1. In7P2As3Sb2 (space group R3m): DFT-PBEsol lowest optical phonon frequency at Γ (imaginary shown as negative) 22.16 cm^-1
2. Cu2Co2PtNi (space group P4/mmm), +1% biaxial strain in the (001) plane: EAM (force field) lowest optical phonon frequency at Γ (imaginary shown as negative) 78.73 cm^-1
3. Ti3ZnAl2 (space group Cmmm): DFT-HSE06 lowest optical phonon frequency at Γ (imaginary shown as negative) 161.1 cm^-1
4. CuIn3N2S2 (space group P-4m2): SevenNet-l3i5 (machine-learned potential) lowest optical phonon frequency at Γ (imaginary shown as negative) 64.78 cm^-1
5. BaTiAs2 (space group P63/mmc): DFT-PBEsol lowest optical phonon frequency at Γ (imaginary shown as negative) 67.78 cm^-1
6. Na2SrAsF (space group P4/mmm): DFT (LDA) lowest optical phonon frequency at Γ (imaginary shown as negative) 59.64 cm^-1
7. AgIn2AsS2 (space group I-4m2), at 4 GPa: DFT-PBEsol lowest optical phonon frequency at Γ (imaginary shown as negative) 24.38 cm^-1
8. Ti6In2O (space group P4/mmm): MACE-MPA-0 (machine-learned potential) lowest optical phonon frequency at Γ (imaginary shown as negative) 107.3 cm^-1
9. CaCdO2 (space group P3121): DFT-PBEsol lowest optical phonon frequency at Γ (imaginary shown as negative) 46.62 cm^-1, relative permittivity εr (electronic contribution, averaged over directions) 4.423, polarization-averaged long-wavelength refractive index 2.103, optical birefringence (extraordinary minus ordinary) 0.007
10. Mg6TiO8 (space group Fm-3m), +1.5% uniaxial strain along [001]: DFT-r2SCAN lowest optical phonon frequency at Γ (imaginary shown as negative) 186.8 cm^-1
11. LaScNi2Sn2 (space group P-3m1): DFT-PBEsol lowest optical phonon frequency at Γ (imaginary shown as negative) 91.48 cm^-1
12. Bi2TlO4F (space group C2/m): r²SCAN+D3(BJ) lowest optical phonon frequency at Γ (imaginary shown as negative) 52.20 cm^-1, relative permittivity εr (electronic contribution, averaged over directions) 5.953, polarization-averaged long-wavelength refractive index 2.440
13. ScMoV4 (space group F-43m), on the lattice of ScMoCr4: DFT-PBEsol lowest optical phonon frequency at Γ (imaginary shown as negative) 144.1 cm^-1
14. Hg2Zn3S5 (space group R3m): DFT-PBEsol lowest optical phonon frequency at Γ (imaginary shown as negative) 20.71 cm^-1, κL perpendicular to c at 300 K 2.058 W m-1 K-1, average κL at 300 K (isotopically pure) 1.562 W m-1 K-1
15. CdSn3O4 (space group Amm2), +1% biaxial strain in the (001) plane: rVV10 lowest optical phonon frequency at Γ (imaginary shown as negative) 65.54 cm^-1
16. IrGa2 (space group Fm-3m): optB88-vdW lowest optical phonon frequency at Γ (imaginary shown as negative) 129.3 cm^-1